Simulation summary

According to r2SCAN, orthorhombic HfZr2Ir3 (Immm) has a conventional cell volume (Z = 2) of 217.1 Å³.

At the r2SCAN level, hexagonal Pt2BiSb (P-6m2) shows a conventional cell volume (4 atoms) of 87.96 Å³.

At the r2SCAN level, TiPd2 (I4/mmm) shows a conventional cell volume of 91.38 Å³, a number of formula units Z of 2 and a volume per atom of 15.23 Å³.

According to r2SCAN, orthorhombic cesium strontium iodide (CsSrI3) (Cmcm) has a conventional cell volume of 970.8 Å³, a number of formula units Z of 4 and a volume per atom of 48.54 Å³.

At the r2SCAN+U level, monoclinic SrLa2MnO6 (P21/c) shows a conventional cell volume of 548.0 Å³ and a number of formula units Z of 4.

According to PBEsol, orthorhombic YZrNO2 (I212121) has a conventional cell volume (20 atoms) of 262.2 Å³ and a volume per atom of 13.11 Å³.

At the r2SCAN level, Ho2HfPt9 (P4/mmm) shows a conventional cell volume of 199.7 Å³, a number of formula units Z of 1 and a volume per atom of 16.64 Å³.

According to r2SCAN+D4, trigonal potassium silicide (KSi) (P3m1) has a conventional cell volume of 135.7 Å³ and a number of formula units Z of 2.